First-principles data

compound; symmetry; functional; 450 nm reflectance [%]; 550 nm reflectance [%]; 633 nm reflectance [%]; 650 nm reflectance [%]
Cs1 O8 Te1 V2; #147; r²SCAN; 14; 7; 3; 29
C1 S2 Te3 Y6; #12; r²SCAN; 25; 31; 28; 27
Mn1 Ru1 Si1 Ta1; #216; r²SCAN; 57; 56; 53; 53
B1 In2 Pt6; #225; r²SCAN; 56; 61; 66; 67
Ba2ZnN; Pnma; r2SCAN+rVV10; 29; 28; 30; 29
Al1 Au4 In2 Sn3; #156; r²SCAN; 73; 76; 75; 74
Ca2 Pd1 Si1; #11; r²SCAN; 39; 50; 52; 53
Ag2 Hf1 Sc1 Sn2; #156; r²SCAN; 48; 49; 51; 51
Au4 In3 La1; #166; r²SCAN; 69; 64; 66; 66
Ba2 Sn1 Zn3; #69; r²SCAN; 38; 40; 52; 53
SmB2C2; P4/mbm; r²SCAN; 21; 21; 35; 39
Hf1 In3 Pt12; #123; r²SCAN; 59; 66; 61; 61
Cr1 Pd1 V2; #123; r²SCAN; 56; 57; 54; 54
In4Ga4Sn; I4/mmm; r²SCAN; 90; 88; 89; 89
Nb1 Sn1 V2; #123; r²SCAN; 54; 57; 59; 60
CaZr4Pd5; P4/mmm; r²SCAN; 31; 49; 58; 60
Ir4 La2 Mg1 Sb3; #115; r²SCAN; 45; 46; 47; 46
Mg8 Pd1 Rh2; #12; r²SCAN; 55; 54; 57; 58
Ca2 Pt1 Rh4 Sb3; #115; r²SCAN; 49; 51; 56; 58
Li1 Se3 Te1 Tl1; #63; r2SCAN+rVV10; 49; 56; 56; 55